{"compound": "15R-ZnS", "space_group": "R3m", "method": "r2SCAN", "rigidity modulus [GPa]": 35.4, "elastic modulus [GPa]": 92.3, "transverse contraction ratio": 0.30, "mass per unit volume [g/cc]": 4.13, "bulk modulus B [GPa]": 78.3, "universal anisotropy index (5G_V/GR + KV/KR − 6)": 0.23, "lab value": "ZnS (cubic, F-43m): bulk modulus 78 GPa (polycrystal, 293 K, isotropic average from single-crystal data); ZnS (phase not stated): Young's modulus 75 GPa (polycrystal, CVD), density 4.079 g/cm³ (300 K); ZnS (sphalerite, F-43m): shear modulus 31.5 GPa (298 K), Poisson's ratio 0.29 (CVD material)"}
{"compound": "orthorhombic Rb2MnSe2", "space_group": "Ibam, no. 72", "method": "r2SCAN+rVV10", "rigidity modulus [GPa]": 8.6, "elastic modulus [GPa]": 23.1, "transverse contraction ratio": 0.34, "mass per unit volume [g/cc]": 3.96, "bulk modulus B [GPa]": 24.3, "universal anisotropy index (5G_V/GR + KV/KR − 6)": 1.9}
{"compound": "tetragonal DyPS4", "space_group": "I4_1/acd, no. 142", "method": "r2SCAN", "rigidity modulus [GPa]": 25.6, "elastic modulus [GPa]": 64.7, "transverse contraction ratio": 0.26, "mass per unit volume [g/cc]": 3.90, "bulk modulus B [GPa]": 45.2, "universal anisotropy index (5G_V/GR + KV/KR − 6)": 0.25}
{"compound": "PdPtBi4", "space_group": "P21/c", "method": "r2SCAN+rVV10", "rigidity modulus [GPa]": 26.0, "elastic modulus [GPa]": 71.0, "transverse contraction ratio": 0.37, "mass per unit volume [g/cc]": 12.4, "bulk modulus B [GPa]": 90.0, "universal anisotropy index (5G_V/GR + KV/KR − 6)": 0.52}
{"compound": "orthorhombic Sr2GaZrS5", "space_group": "Cmc2_1, no. 36", "method": "r2SCAN", "rigidity modulus [GPa]": 27.3, "elastic modulus [GPa]": 69.7, "transverse contraction ratio": 0.28, "mass per unit volume [g/cc]": 3.98, "bulk modulus B [GPa]": 51.4, "universal anisotropy index (5G_V/GR + KV/KR − 6)": 0.49}
{"compound": "triclinic C14H14O3", "space_group": "P-1, no. 2", "method": "r2SCAN+rVV10", "rigidity modulus [GPa]": 6.2, "elastic modulus [GPa]": 16.2, "transverse contraction ratio": 0.31, "mass per unit volume [g/cc]": 1.49, "bulk modulus B [GPa]": 13.5, "universal anisotropy index (5G_V/GR + KV/KR − 6)": 2.2}
{"compound": "rhombohedral Y2Ni3Ir", "space_group": "R-3m, no. 166", "method": "r2SCAN", "rigidity modulus [GPa]": 52.7, "elastic modulus [GPa]": 141, "transverse contraction ratio": 0.34, "mass per unit volume [g/cc]": 9.59, "bulk modulus B [GPa]": 149, "universal anisotropy index (5G_V/GR + KV/KR − 6)": 0.26}
{"compound": "Fe5CoGa2", "space_group": "Pbam", "method": "PBEsol", "rigidity modulus [GPa]": 71, "elastic modulus [GPa]": 191}